Computed values

AcMnTlBr6 (P-31c) by r2SCAN+U+rVV10 -> energy above the convex hull 105 meV/atom, volumetric mass density 4.92 g cm⁻³, SOC-corrected formation energy -1.579 eV per atom
amorphous Si89H11 at 2.263 g/cm³ by r2SCAN+rVV10 (remark: a learned potential made the glass; this method failed its lab check; its conductivities tend to be low) -> kAF (T = 100 K) 0.426 W/(m K), kAF (T = 150 K) 0.554 W/(m K), kAF (T = 200 K) 0.629 W/(m K), kAF (T = 250 K) 0.673 W/(m K), kAF (T = 400 K) 0.732 W/(m K), kAF (T = 500 K) 0.747 W/(m K)
PrHg (110) deposited on CaO2 (001) by r2SCAN+rVV10 -> shortest interatomic distance across the interface 2.23 Å, interfacial dipole shift 0.523 eV
matlockite-type BaIF (P4/nmm), at 300 K by r2SCAN+rVV10 -> intragranular κ_lat along the a axis (grain size 100 nm) 2.1 W/(m K), b-axis lattice thermal conductivity of a single 100 nm grain 2.1 W/(m K), intragranular κ_lat along the c axis (grain size 100 nm) 1.2 W/(m K)
Ag2TeSe2 (C2/m) by HSE -> bandgap calculated with spin–orbit coupling (SOC) 0.00 eV
SnAlAgSe4 (I-4) by r2SCAN+rVV10 -> formation energy -0.58 eV per atom
rutile GeO2 (P42/mnm), Al on Ge's site next to As on Ge's site by HSE (remark: shallow levels aren't counted) -> charge state with the lowest formation energy at every EF in the gap 0 e
CoSb2F8 (C2/m) by r2SCAN+U+rVV10 shifted to the HSE06 gap -> refractive index at 589 nm in a direction 23° from the a axis 1.59, refractive index n along [010] at λ = 589 nm 1.64, principal refractive index at 589 nm (axis inclined 36° to c) 1.66
Cr2MnZnF8 (C2/m) by r2SCAN+U -> hole effective mass along [010] 28 m_e, hole mass 20° off [10−1] 42 m_e
FeSbP4O14 (Pna2_1) by r2SCAN+U -> volume 12.4 Å^3/atom
Al2Fe3Si3 (P-1), Co substituting for Al (15-fold site), 1 of 8 replaced by LDA -> calculated E_LUMO − E_HOMO 0.000 eV
Na2PbMnBr6 (R3) by r2SCAN+U+rVV10 shifted to the HSE06 gap -> long-wavelength refractive index 1.96, high-frequency dielectric constant 3.83, refractive index n (λ = 589 nm) 2.03, Δn (long-wavelength limit) 0.005, birefringence value (Δn) at λ = 589 nm 0.003, Abbe number Vd 19
HfSiGe2O8 (C2/m) by MACE-MPA-0 (machine-learned potential) -> formation energy -2.45 eV per atom
Sr3Ga4O9 (P-1), holes by HSE06+SOC (remark: The holes are so heavy that they may hop rather than move in bands, which the calculation assumes) -> highest power factor normalised by the relaxation time at room temperature 2.7 ×10¹⁰ W/(m K² s)
CsAcSe2 (P63/mmc) by GGA-PBEsol -> Hill shear modulus 16.87 GPa, Hill-averaged Young's modulus 42.98 GPa, C11 56.30 GPa, C12 22.02 GPa, C13 19.75 GPa
BiNdNa3 (P4/nmm) by r²SCAN -> volume 39.4 Å^3/atom
Y3ON (C2/m), spin-orbit: if heavy by linear response in r2SCAN -> electron-phonon coupling constant 0.39
Al3Ca4Ge (Pmm2) by r²SCAN -> (ρλ)_max (worst transport axis) 41.8 ×10⁻¹⁶ Ω m²
Ta2ScS6 (P-31m) by r2SCAN+rVV10 -> volumetric mass density 5.38 g cm⁻³, decomposition energy ΔEd (compound minus competing phases) 113 meV/atom, cohesive energy 5.69 eV per atom, N(EF) 0.51 per eV per atom
Rb2Ca2S3O12 (P2_13) by r²SCAN -> shortest S–O bond length 1.47 Å, shortest Ca–O bond length 2.30 Å, shortest Rb–O bond length 3.04 Å
Mo2V3 (R-3m), -1.5% [11-20] uniaxial strain by r²SCAN -> mean density of states in a window of roughly ±0.2 eV centred on EF 0.779 states/eV per atom, strain energy Es 1.651 meV/atom, longitudinal stress in uniaxial tension (+) or compression (−) -2.776 GPa
InGaNSb (P3m1) by GGA-PBEsol -> formation energy 0.10 eV per atom
R-3 MgPSe3(0001) on P63/mmc MoTe2(0001) by r2SCAN+rVV10 with HSE06 band edges -> valence band offset (MgPSe3 relative to MoTe2) -1.43 eV, conduction band offset (MgPSe3 relative to MoTe2) 0.366 eV
CrPTe3 (C2/m) by HSE -> calculated band gap 0.00 eV